Simulation summary

[PET-OMat-S (machine-learned potential)] InAl3N4 in P3m1: cell volume = 95.17 Å³, number of formula units Z = 1
[PBEsol+D3] wurtzite CdTe in P63mc: cell volume V (4 atoms) = 131.2 Å³
[r²SCAN] ScPtAu2 in No. 99: cell volume V (Z = 1) = 70.28 Å³, volume per atom = 17.57 Å³
[HSE] ZrCu2Ni2Ga in No. 44: unit cell volume (12 atoms) = 160.3 Å³
[r2SCAN+rVV10] PdTeCl2 in No. 2: unit-cell volume = 193.9 Å³, number of atoms in the cell = 8
[rev-vdW-DF2] Ti2SiGe in No. 47: cell volume V = 61.87 Å³, number of formula units Z = 1
[AM05] NbGa in P21/m: conventional cell volume (4 atoms) = 65.02 Å³
[rVV10] Ti3Te2 in I4/mmm: cell volume V = 225.5 Å³, number of atoms in the cell = 10
[r²SCAN] Sc2Zn3Ga in No. 25: unit cell volume = 103.0 Å³, number of formula units Z = 1, volume per atom = 17.17 Å³
[GGA-PBEsol] Al4AsP3 in No. 215: cell volume = 168.4 Å³, number of formula units Z = 1
[r²SCAN] Ni2Au in No. 147: volume of the conventional unit cell = 931.0 Å³, number of atoms in the cell = 72, volume per atom = 12.93 Å³
[GGA-PBEsol] Ca2Zr2N5 in P4/mmm: cell volume = 135.4 Å³, number of atoms in the cell = 9